r2SCAN-L run on NV6 (#162) finished: unit cell volume = 87.39 Å³, number of atoms in the cell = 7
BEEF-vdW run on Ag2AlSc4Tl (#166) finished: unit-cell volume (hexagonal axes) = 510.6 Å³, number of formula units Z = 3
optB88-vdW run on PPb (#164) finished: unit cell volume (Z = 2) = 101.8 Å³, volume per atom = 25.46 Å³
CHGNet 0.3.0+D3(BJ) (machine-learned potential) run on AsF6Li (#148) finished: conventional cell volume (hexagonal axes, Z = 3) = 279.3 Å³